DFT results

monoclinic TaRuCa₂O₆ (space group C2/m, monoclinic); r2SCAN; average distance from the Ta site to its 6 nearest neighbors 1.980 angstrom
Hf3CoIrCuAl3 (space group P-6); r2SCAN; formation energy from the elements -0.67 eV per atom
gold(111) [Fm-3m]/tungsten diselenide (0001) [P6₃/mmc]; r2SCAN+rVV10; minimum interfacial distance 2.96 angstrom; interfacial dipole 0.870 eV
orthorhombic Al₄CuPdSc₂ (space group Amm2, orthorhombic); r2SCAN; atomic volume 16.8 Å^3/atom
silicon, germanium-sulfur pair (Ge(Si)–S(Si)); r2SCAN; Eb for (Ge(Si)–S(Si))[2+] from Ge(Si)[0] + S(Si)[2+] (energy released on pairing) 0.09 eV; Eb for (Ge(Si)–S(Si))[+] from Ge(Si)[0] + S(Si)[+] (energy released on pairing) 0.09 eV; Eb for (Ge(Si)–S(Si))[0] from Ge(Si)[0] + S(Si)[0] (energy released on pairing) 0.06 eV
cubic PdSbP (space group P2₁3, cubic); r2SCAN; atomic volume 19.3 Å^3/atom
rhombohedral RuAgCa₂O₆ (space group R3, rhombohedral); r2SCAN; elastic constant C15 4.6 GPa
HfSiO4 (space group I41/amd), interstitial H next to interstitial H; HSE06; metastable charge-state transition level (2+/+) referenced to the VBM 5.97 eV; metastable charge-state transition level (2+/+) under the CBM 1.27 eV; metastable charge-state transition level (+/0) referenced to the VBM 1.73 eV; metastable charge-state transition level (+/0) under the CBM 5.51 eV; metastable charge-state transition level (0/−) referenced to the VBM 7.19 eV; metastable charge-state transition level (0/−) under the CBM 0.05 eV